First-principles data

* InAl2PtSr3Ge2 (space group Amm2): PET-OMAD-S (machine-learned potential) cell volume (18 atoms) 412.4 Å³